Computed values

According to r²SCAN+rVV10, C16H13NO3S2 in P2_1 has a me* (DOS) of 12 mₑ, a CB effective density of states at room temperature of 1.1e+21 cm^-3, an E_CB2 − E_CB1 of 0.00 eV, a hole effective mass mp* of 5.3 mₑ, a DOS effective mass m*_DOS (holes) of 10 mₑ and a VB effective density of states at room temperature of 7.9e+20 cm^-3.